First-principles data

Sc3Co8Ga [R3m] / DFT-r2SCAN / magnetisation: 0.79 T / spin polarisation at Fermi level: -53 %
Ba2YMnO6 [Fm-3m, No. 225] / r²SCAN+U / magnetisation: 0.33 T / spin polarisation at Fermi level: -100 %
Mo4Al3 [I4/mmm, No. 139] / DFT-r2SCAN / magnetisation: 0.038 T / spin polarisation at Fermi level: 3 %
CoCrO4 [I41md] / r²SCAN+U / magnetisation: 0.22 T / spin polarisation at Fermi level: 100 %
VRh5Zn4 [P4/mmm, No. 123] / DFT-r2SCAN / magnetisation: 0.073 T / spin polarisation at Fermi level: 27 %
NiCu5Zn4 [P4/mmm, No. 123] / DFT-r2SCAN / magnetisation: 0.024 T / spin polarisation at Fermi level: -5 %
CsNiFeF6 [Imma, No. 74] / r²SCAN+U / magnetisation: 0.25 T
CeAgBr4 [P2/m] / r²SCAN+rVV10 / magnetisation: 0.062 T
NiV2S4 [Fd-3m, No. 227] / DFT-r2SCAN / magnetisation: 0.20 T / spin polarisation at Fermi level: 95 %
tungsten(IV) oxide [Fm-3m, No. 225] / r²SCAN+U / magnetisation: 0.77 T
HfW2Fe9 [R-3m, No. 166] / DFT-r2SCAN / magnetisation: 1.53 T / spin polarisation at Fermi level: 15 %
MnAu6Ga2 [C2/c] / DFT-r2SCAN / magnetisation: 0.33 T / spin polarisation at Fermi level: -8 %
Mo6Fe3NiN2 [P21] / DFT-r2SCAN / magnetisation: 0.62 T / spin polarisation at Fermi level: -39 %
K3Ce2PaTe6 [C2/m, No. 12] / r²SCAN+rVV10 / magnetisation: 0.10 T / spin polarisation at Fermi level: 100 %
Li2PbUBr8 [P-1, No. 2] / r²SCAN+U / magnetisation: 0.058 T
Nb6VCr [I4/mmm, No. 139] / DFT-r2SCAN / magnetisation: 0.009 T / spin polarisation at Fermi level: 5 %
NbV2S6 [C2/m, No. 12] / r²SCAN+rVV10 / magnetisation: 0.18 T / spin polarisation at Fermi level: 60 %
ThNp2F11 [Ibam, No. 72] / r²SCAN+U / magnetisation: 0.32 T / spin polarisation at Fermi level: 100 %
Cr5Mn [Cmmm, No. 65] / DFT-r2SCAN / magnetisation: 0.14 T / spin polarisation at Fermi level: 69 %
EuUI6 [C2/c, No. 15] / r²SCAN+rVV10 / magnetisation: 0.29 T
Ti12Al3Ge [Pmmm, No. 47] / DFT-r2SCAN / magnetisation: 0.031 T / spin polarisation at Fermi level: 4 %
YbS2 [P-1, No. 2] / DFT-r2SCAN / magnetisation: 0.088 T / spin polarisation at Fermi level: -96 %
V6Ga5 [P6_3/mmc, No. 194] / DFT-r2SCAN / magnetisation: 0.031 T / spin polarisation at Fermi level: -13 %
Ni6AuZnN2 [Fm-3m] / DFT-r2SCAN / magnetisation: 0.050 T / spin polarisation at Fermi level: -31 %